Calculated properties

## Cu3Au-type PtNi3
LDA results
net magnetic moment per f.u.: 2.25 μB

## Gd4C2Br3 (Pnma)
r2SCAN results
total magnetic moment: 0.00 μB per formula unit

## YNiGeSi (Cmcm)
r2SCAN results
magnetic moment: 0.00 μB/formula unit

## orthorhombic Rh2Si (Pnma, No. 62)
vdW-DF2 results
total spin moment per formula unit: 0.00 μB

## trigonal BaZr(AsO4)2 (P-3m1, No. 164)
r2SCAN results
magnetic moment: 0.00 μB per formula unit

## orthorhombic SrBiS2Br (Pnma, No. 62)
r2SCAN+rVV10 results
magnetic moment per formula unit: 0.00 μB

## rhombohedral ScMgRh4Pb2 (R-3m, No. 166)
r2SCAN results
net moment per formula unit: 0.87 μB

## YCo2P2 (I4/mmm)
PBEsol results
remark: other calculations of this phase find no net moment
net magnetic moment per f.u.: 1.19 μB